Calculated properties

[PBEsol] Fe₃RuAl₈ (P4₂/mnm): cell volume V = 614.4 Å³, number of atoms in the cell = 48
[r²SCAN] HgZn4S5 (I-4): cell volume V = 413.5 Å³, number of formula units Z = 2, volume per atom = 20.68 Å³
[SevenNet-l3i5 (machine-learned potential)] Zr₃ReAl₃Si₂ (P6̄2m): cell volume V (Z = 1) = 156.9 Å³
[r²SCAN] zincblende SiC: cell volume V = 82.64 Å³, number of formula units Z = 4, volume per atom = 10.33 Å³
[Stillinger-Weber (force field)] Hg3S2Te (Imm2): cell volume V = 331.7 Å³, number of formula units Z = 2
[HSE06] Li₂AgGaSiS₅ (P2₁): cell volume V (Z = 2) = 407.4 Å³
[PET-OMAD-S (machine-learned potential)] In₃AlSb₄ (R3m): cell volume V (hexagonal axes) = 795.4 Å³, number of formula units Z = 3
[LDA] Mg₆CdZnSe₈ (Cmmm): cell volume V (32 atoms) = 630.8 Å³, volume per atom = 19.71 Å³
[r2SCAN+rVV10] rhombohedral Bi₂Se₃: cell volume V (hexagonal axes) = 435.9 Å³, number of atoms in the cell = 15
[PBE] HoMn4As2 (P42/mnm): cell volume V (Z = 2) = 206.4 Å³
[PBEsol] SrZrO₃ (Cmcm): cell volume V = 548.3 Å³, number of atoms in the cell = 40
[r²SCAN] ErS2 (P-62m): cell volume V = 177.6 Å³, number of atoms in the cell = 9, volume per atom = 19.73 Å³
[r²SCAN] Ba2La2O2Se3 (C2/m): cell volume V (18 atoms) = 503.3 Å³
[SevenNet-0 (machine-learned potential)] LaBiO₂Se (P2₁/m): cell volume V (10 atoms) = 212.6 Å³
[r²SCAN] La₂ScAg (P4mm): cell volume V = 115.4 Å³, number of atoms in the cell = 4
[PBEsol] Pb₄HgTe₅ (I4/mmm): cell volume V (Z = 2) = 644.9 Å³
[WC] RbCu₃SSe (P3m1): cell volume V (6 atoms) = 145.1 Å³
[PBEsol] ScNbO₄ (P4̄m2): cell volume V (Z = 1) = 62.53 Å³
[PBEsol] Nb₄GaTe₈ (F4̄3m): cell volume V = 1359 Å³, number of atoms in the cell = 52
[PBEsol] ordered Rb₀.₅Li₀.₅Se (P6₃/mmc): cell volume V (8 atoms) = 222.7 Å³
[PET-OMAD-S+D3(BJ) (machine-learned potential)] AgAlS₂ (Pna2₁): cell volume V = 321.6 Å³, number of formula units Z = 4, volume per atom = 20.10 Å³
[MACE-MPA-0 (machine-learned potential)] TlNaI₂ (P4/mmm): cell volume V (4 atoms) = 146.9 Å³, volume per atom = 36.72 Å³
[r2SCAN+rVV10] RbCaAlF6 (F-43m): cell volume V (36 atoms) = 537.8 Å³, volume per atom = 14.94 Å³
[HSE06] double perovskite Sr₂AlTaO₆: cell volume V (Z = 4) = 471.7 Å³
[Buckingham (force field)] TiO2(B) (C2/m): cell volume V (Z = 8) = 286.5 Å³
[r²SCAN] BaTe₃ (P4̄2₁m): cell volume V (8 atoms) = 289.7 Å³
[PBEsol] K4ZnBi2 (C2221): cell volume V (Z = 4) = 1110 Å³
[revTPSS] fcc Ca (Fm-3m): cell volume V (4 atoms) = 167.9 Å³
[MACE-MPA-0 (machine-learned potential)] CaAl₆ (Pm3̄m): cell volume V = 233.6 Å³, number of atoms in the cell = 7
[r²SCAN] ZrCo₂Ni₄ (I4/mmm): cell volume V (Z = 2) = 169.5 Å³
[PBEsol] Sb3Se2S (P-3m1): cell volume V (6 atoms) = 143.5 Å³, volume per atom = 23.92 Å³
[r2SCAN+U] SrLaNiO₄ (Cmcm): cell volume V = 364.0 Å³, number of atoms in the cell = 28, volume per atom = 13.00 Å³